Computed values

| crystal | symmetry | system | functional | result |
|---|---|---|---|---|
| In2Ga3AlAs6 | C2, #5 | C2 order with 36% unlike pairs | DFT-r2SCAN | calculated energy band gap 0.7 eV |
| C6H5CuOS | P212121 | - | r²SCAN+rVV10 | 3d orbital population per Cu atom (occupied states) 9.8; occupied Cu 3d band center relative to the valence band maximum -2.34 eV; 1s orbital population per H atom (occupied states) 0.6; occupied H 1s band center relative to the valence band maximum -7.54 eV; 2p orbital population per C atom (occupied states) 2.6; occupied C 2p band center relative to the valence band maximum -6.10 eV |
| Cu2SiSeS2 | Imm2, #44 | - | DFT-r2SCAN | energy separation between the two highest valence bands 0.37 eV |
| P3_121 Se(10-10) with a Pm-3m Cu3Au(100) overlayer | - | - | r²SCAN+rVV10 | shortest interfacial contact distance 2.32 Å; interface dipole -0.32 eV |
| PtPb4/AlGaN2(10-10) | - | - | DFT-r2SCAN | specific interface energy γi 1.55 J/m^2 |
| SrIn2 | Imma, #74 | - | DFT-r2SCAN | bulk resistivity times mean free path along the axis where the product is largest 52.8 ×10⁻¹⁶ Ω m² |
| Bi2Cu2O2TeS | P4mm | - | DFT-r2SCAN | ε(0) 113 |
| sulvanite Cu3NbTe4 (100) | P-43m, #215 | - | r²SCAN+rVV10 | surface energy 0.6 J/m^2 |